Computed values

Compound, Space group, Functional, DOS-weighted average of E − E_F over occupied Se 4p states [eV]
PSe4Sn5, #139, r2SCAN+rVV10, -3.49